Calculated properties

According to r2SCAN shifted to the HSE06 gap, monoclinic K₂CN₂ (C2/m) has a direct absorption onset at α = 1 μm⁻¹ of 5.12 eV, a calculated excess of the optical onset over the energy gap of 0.51 eV, a direct absorption onset at α = 10 μm⁻¹ of 5.77 eV, an α_direct at λ = 589 nm of 0.00 per μm and an ideal solar cell efficiency η (thickness L = 0.5 μm, direct absorption) of 0.0 %.